DFT results

* YNbN2 [R-3m]: PBEsol+DMFT Sommerfeld coefficient γ 4.096 mJ/(mol K²)
* BaPdNiGa [R3m]: PBEsol+DMFT Sommerfeld coefficient γ 6.040 mJ/(mol K²)